First-principles data

Fr3WH7 (space group Fmm2) was studied in r²SCAN, where its total magnetic moment equals 0.00 μB per formula unit. Within r²SCAN, Pd1 Ti1 (space group Pnma) is found to have a total magnetic moment of 0.00 μB per formula unit. Within r²SCAN, copper(II) hydrogen selenite (Cu(HSeO₃)₂) (space group P2₁/c) is found to have a total magnetic moment of 0.00 μB per formula unit. Within r²SCAN, K2TlBi (space group Fm-3m) is found to have a total magnetic moment of 0.00 μB per formula unit. Within r²SCAN, Na2BN2 (space group Immm) is found to have a total magnetic moment of 0.00 μB per formula unit. Within r2SCAN+U, Ba2 Gd1 Mo1 O6 (space group C2/m) is found to have a total magnetic moment of 0.00 μB per formula unit. Within optB86b-vdW, Fe1 Ni1 Pt2 (space group C2/m) (remark: another spin order may be lower) is found to have a total magnetic moment of 4.40 μB per formula unit. Within HSE, Au3 Bi2 Ni2 Sc5 Sn3 (space group Imm2) is found to have a total magnetic moment of 0.00 μB per formula unit. Gd1 Sn2 Zn1 (space group P4/nmm) was studied in r²SCAN, where its total magnetic moment equals 0.00 μB per formula unit. Co3 Ga2 Sr1 (space group P6/mmm) was studied in PBEsol+SOC, where its total magnetic moment equals 2.19 μB per formula unit. Mg1 O2 Sr1 (space group P3₁21) was studied in r²SCAN, where its total magnetic moment equals 0.00 μB per formula unit. Ba1 Hf1 O6 Ti2 (space group P4/mmm) was studied in GGA-PBE, where its total magnetic moment equals 0.14 μB per formula unit. Within GGA-PBE, Cr2TiTe4 (space group C2/m) is found to have a total magnetic moment of 7.67 μB per formula unit. Cu1 La2 O6 Rh1 (space group R3̄) was studied in r2SCAN+rVV10, where its total magnetic moment equals 2.0 μB per formula unit. Within r²SCAN, Al1 Mo3 N5 (space group Pca2₁) is found to have a total magnetic moment of 0.00 μB per formula unit. Within optB86b-vdW+SOC, Ba1 Ce1 Mn2 O6 (space group P4/mmm) (remark: another spin order may be lower) is found to have a total magnetic moment of 7.67 μB per formula unit. Within rSCAN, H6 Mn1 Na1 Rb1 (space group F4̄3m) (remark: another spin order may be lower) is found to have a total magnetic moment of 3.00 μB per formula unit. Cr2 Pt3 (space group I4/mmm) was studied in GGA-PBEsol (remark: doubtful; another spin order may be lower), where its total magnetic moment equals 0.65 μB per formula unit. LiY2CoC2 (space group P42/mnm) was studied in r²SCAN, where its total magnetic moment equals 1.94 μB per formula unit. Within GGA-PBEsol, MnRu2Sn (space group P4/mmm) (remark: other calculations of this phase find no net moment) is found to have a total magnetic moment of 3.10 μB per formula unit. Fe1 O6 Sb3 (space group P6₃/mmc) was studied in r2SCAN+U+rVV10, where its total magnetic moment equals 0.00 μB per formula unit. Within r²SCAN, Au4 Mn1 Pd4 (space group I4/mmm) is found to have a total magnetic moment of 4.60 μB per formula unit. Al6 Ga5 Li11 Mg2 O24 (space group C2/m) was studied in r²SCAN, where its total magnetic moment equals 0.00 μB per formula unit. S1 Se1 Si1 (space group Pmmn) was studied in r2SCAN+rVV10, where its total magnetic moment equals 0.00 μB per formula unit. Cu4 F5 O1 (space group P2/c) was studied in r2SCAN+U, where its total magnetic moment equals 0.00 μB per formula unit. Fe2 Mn1 Si3 (space group Cmmm) was studied in GGA-PBEsol, where its total magnetic moment equals 4.09 μB per formula unit. Within r2SCAN+rVV10, KBa4Sr3Bi3Te3 (space group P21/m) is found to have a total magnetic moment of 0.00 μB per formula unit. Within r²SCAN, C3 Ca3 Ir1 N3 (space group P6₃/m) is found to have a total magnetic moment of 0.00 μB per formula unit. Ge3 Mo1 N3 (space group P6₃/mmc) was studied in r²SCAN, where its total magnetic moment equals 0.00 μB per formula unit. Within r²SCAN, P1 Pd2 Si1 Sr2 (space group P6̄m2) is found to have a total magnetic moment of 0.22 μB per formula unit. Within r²SCAN, Cr1 Ir2 O9 Sr3 (space group P4/mmm) (remark: the magnetic order is undecided) is found to have a total magnetic moment of 0.01 μB per formula unit. Ni4 O8 Pb1 Ti1 (space group F4̄3m) was studied in r²SCAN (remark: not the ground state), where its total magnetic moment equals 8.00 μB per formula unit.